Simulation summary

At the r2SCAN level, a (10-11)-oriented surface of rhombohedral CoB (cobalt monoboride) [#166] (spin polarisation off) shows a surface energy per unit area of 2.2 J m⁻².

At the r2SCAN level, a (100)-oriented surface of orthorhombic BaAg4Ga2 [#65] shows a surface energy per unit area of 0.9 J m⁻².

According to r2SCAN, the (411) surface of La3Au3Bi4 [I-43d] (remark: may be polar) has a surface energy per unit area of 0.9 J m⁻².

According to r2SCAN, a (-111)-oriented surface of triclinic Li4TeO5 [#2] (terminated by Li over Li and O) has a surface energy per unit area of 0.8 J m⁻².

According to r2SCAN+rVV10, a (001)-oriented surface of tetragonal RbCdBrCl2 [#127] has a surface energy per unit area of 0.3 J m⁻².

According to r2SCAN, a (210)-oriented surface of pre-perovskite lead(II) titanate [#87] has a surface energy per unit area of 0.5 J m⁻².

According to r2SCAN+U, a (100)-oriented surface of tetragonal V2WO6 [#136] (terminated by 3 O over V2W) has a surface energy per unit area of 1.2 J m⁻².

According to r2SCAN+U, a (110)-oriented surface of orthorhombic NaDyTi2O6 [#31] has a surface energy per unit area of 1.3 J m⁻².

At the r2SCAN level, a (001)-oriented surface of tetragonal V6WRu [#139] shows a surface energy per unit area of 3.4 J m⁻².

According to LDA (VWN), a (100)-oriented surface of tetragonal LuPb2 [#139] (9.6 Å slab) (remark: doubtful: it includes the strain energy of another functional's geometry) has a surface energy per unit area of 0.9 J m⁻².

At the r2SCAN+rVV10 level, a (10-10)-oriented surface of trigonal TeSe [#152] shows a surface energy per unit area of 0.2 J m⁻².

At the r2SCAN level, a (011)-oriented surface of orthorhombic CsVTeO6 [#74] shows a surface energy per unit area of 1.0 J m⁻².

According to PBEsol, the (11-20) surface of ScHfSn [P63/mmc] has a surface energy per unit area of 1.3 J m⁻².

According to r2SCAN, the (0001) surface of hcp Dy [P63/mmc] has a surface energy per unit area of 1.1 J m⁻².

At the r2SCAN level, a (101)-oriented surface of orthorhombic K2HgCl4·H2O [#55] (terminated by K over KH) shows a surface energy per unit area of 0.1 J m⁻².

According to r2SCAN+rVV10, a (101)-oriented surface of kesterite-type copper zinc tin selenide has a surface energy per unit area of 0.6 J m⁻².

According to r2SCAN, the (114) surface of ZrNi2Al5 [I4/mmm] (no spin) has a surface energy per unit area of 1.8 J m⁻².

At the r2SCAN level, the (001) surface of SrAgVO4 [P21/m] (ending in O over Ag and V) shows a surface energy per unit area of 0.8 J m⁻².

At the r2SCAN level, a (011)-oriented surface of orthorhombic Sc3SbO7 [#20] (terminated by 3 O over O) shows a surface energy per unit area of 0.9 J m⁻².

At the r2SCAN level, a (130)-oriented surface of tetragonal CsBaZn[B(OH)4]F4 [#82] (remark: perhaps lowered by a distortion) shows a surface energy per unit area of 0.3 J m⁻².

According to r2SCAN, a (150)-oriented surface of orthorhombic SmMnSi2 [#63] (terminated by Mn over 2 Si) has a surface energy per unit area of 1.2 J m⁻².

According to r2SCAN, a (310)-oriented surface of rutile-type silicon(IV) oxide has a surface energy per unit area of 1.7 J m⁻². In the lab, SiO2 (phase not stated) shows a mean surface energy of 0.307 J/m² (silica).

At the r2SCAN level, a (01-12)-oriented surface of rhombohedral Ca4PdO6 [#167] (terminated by half a plane of Ca over O) shows a surface energy per unit area of 1.5 J m⁻².

At the r2SCAN level, a (001)-oriented surface of tetragonal Zr6RuOs2 [#139] shows a surface energy per unit area of 1.6 J m⁻².

According to r2SCAN, a (100)-oriented surface of orthorhombic Pb2CdUO8 [#47] (remark: may be polar) has a surface energy per unit area of 0.6 J m⁻².

According to vdW-DF2, a (110)-oriented surface of monoclinic BaPt2Sb2 [#12] (9.5 Å slab) (remark: doubtful: it includes the strain energy of another functional's geometry) has a surface energy per unit area of 0.4 J m⁻².

At the r2SCAN+U level, a (100)-oriented surface of tetragonal PdCrSbO6 [#102] (terminated by 3 O over PdCrSb) shows a surface energy per unit area of 1.4 J m⁻².

At the r2SCAN+rVV10 level, a (103)-oriented surface of tetragonal ordered Mg0.5Cd0.5S [#122] shows a surface energy per unit area of 0.8 J m⁻².

At the r2SCAN level, a (001)-oriented surface of orthorhombic yttrium indate (10.9 Å slab) shows a surface energy per unit area of 1.5 J m⁻².

At the r2SCAN level, the (21-30) surface of YZrRe3Os [P63mc] shows a surface energy per unit area of 2.6 J m⁻².

According to r2SCAN, a (0001)-oriented surface of rhombohedral Y2Mn5Co12 [#166] has a surface energy per unit area of 1.8 J m⁻².

At the r2SCAN level, a (001)-oriented surface of tetragonal ordered Mg0.4Cd0.6Se [#119] shows a surface energy per unit area of 0.5 J m⁻².